Calculations on Na2TlHoBr6 (space group R3) with r2SCAN+rVV10 yield a first-neighbor distance r(Ho–Br) of 2.78 angstrom, a first-neighbor distance r(Na–Br) of 2.88 angstrom and a first-neighbor distance r(Tl–Br) of 3.18 angstrom.